{"compound": "yttrium platinum borocarbide", "space_group": "I4/mmm", "method": "PBEsol", "theoretical band gap Eg [eV]": 0.00, "experimental value": "band gap = 0 eV (LuNi2B2C type, a metal, no gap)"}
{"compound": "Bi2TlRbSe4", "space_group": "R-3m", "method": "G0W0 with spin-orbit coupling", "theoretical band gap Eg [eV]": 0.68}
{"compound": "SnCu2Se2S", "space_group": "Cc", "method": "HSE06", "theoretical band gap Eg [eV]": 0.27}
{"compound": "KNaOsCl6", "space_group": "P312", "method": "r2SCAN+rVV10", "theoretical band gap Eg [eV]": 0.46}
{"compound": "AlAgK2H6", "space_group": "I4/mmm", "method": "HSE06", "theoretical band gap Eg [eV]": 1.33}
{"compound": "K3Mg2VF9", "space_group": "P-3m1", "method": "HSE06", "theoretical band gap Eg [eV]": 4.09}
{"compound": "UBa2Rb3Se6", "space_group": "C2/m", "method": "HSE06", "theoretical band gap Eg [eV]": 2.20}
{"compound": "Ru4CoZr5", "space_group": "P4/mmm", "method": "r2SCAN", "theoretical band gap Eg [eV]": 0.00}
{"compound": "TbErAg2S4", "space_group": "Cmm2", "method": "HSE06", "remark": "4f levels left out", "theoretical band gap Eg [eV]": 2.22}
{"compound": "Cs3HI2", "space_group": "P-3m1", "method": "r2SCAN+rVV10", "theoretical band gap Eg [eV]": 3.38}
{"compound": "In6TeS2Se3", "space_group": "Cm", "method": "r2SCAN", "theoretical band gap Eg [eV]": 0.93}
{"compound": "Zn3Au6Ca2", "space_group": "R-3c", "method": "r2SCAN", "theoretical band gap Eg [eV]": 0.00}
{"compound": "TiIn2F6", "space_group": "P-3m1", "method": "HSE06+D3", "theoretical band gap Eg [eV]": 1.20}
{"compound": "Ga2In4P5As", "space_group": "P3m1", "method": "evGW@r2SCAN", "theoretical band gap Eg [eV]": 1.05}
{"compound": "aluminum monoxycarbide", "space_group": "P-4m2", "method": "HSE06", "theoretical band gap Eg [eV]": 1.94}
{"compound": "KGe2Se4", "space_group": "Cm", "method": "HSE06", "theoretical band gap Eg [eV]": 2.27}
{"compound": "Pb3SnS4", "space_group": "P4/mmm", "system": "Pm-3m order", "method": "mBJ", "theoretical band gap Eg [eV]": 0.27}
{"compound": "RbSbSe2", "space_group": "P-1", "method": "HSE06", "theoretical band gap Eg [eV]": 2.19}
{"compound": "C5H6N2O5", "space_group": "P-1", "system": "pressure: 3 GPa", "method": "HSE06+D3(BJ)", "theoretical band gap Eg [eV]": 3.45}
{"compound": "Ti4InS8", "space_group": "F-43m", "method": "r2SCAN", "theoretical band gap Eg [eV]": 0.00}
{"compound": "silver bichromate", "space_group": "P-1", "method": "HSE06", "theoretical band gap Eg [eV]": 2.38}
{"compound": "CaIn2PbCl6", "space_group": "R3", "method": "r2SCAN", "theoretical band gap Eg [eV]": 3.75}
{"compound": "Sr2IrRhZn4", "space_group": "Amm2", "system": "+2.25% shear strain between [001] and [100]", "method": "r2SCAN", "theoretical band gap Eg [eV]": 0.00}
{"compound": "AgPtIn2", "space_group": "P4/mmm", "method": "HISS", "theoretical band gap Eg [eV]": 0.00}